NbCo2Cu (space group P4/mmm)
functional: PBEsol
unit-cell volume: 48.83 Å³
number of formula units Z: 1
volume per atom: 12.21 Å³

Tl2TaNbO6 (space group R3)
functional: HSE06
unit cell volume (hexagonal axes): 615.6 Å³
number of atoms in the cell: 30